DFT results

Q: What does r2SCAN+rVV10 give for RbI7 (space group P2_1/c)?
A: The unit cell volume (16 atoms) is 737.0 Å³.